When Au₂ZnGa₂ [P-3m1] is calculated with r2SCAN, the magnetic moment is 0.00 Bohr magnetons per atom.